Within r²SCAN, Pb3CdS2Se2 (R3m) is found to have a volume of the conventional unit cell (hexagonal axes) of 631.3 Å³, a number of formula units Z of 3 and a volume per atom of 26.30 Å³. Within vdW-DF2, orthorhombic KNbO3 is found to have a volume of the conventional unit cell (10 atoms) of 139.9 Å³.